Calculated properties

compound, symmetry, method, wavelength (dip in reflectance) [nm], reflectance (dip in reflectance) [%]
YbCrMnP2, I-4m2, DFT (r2SCAN), 480, 39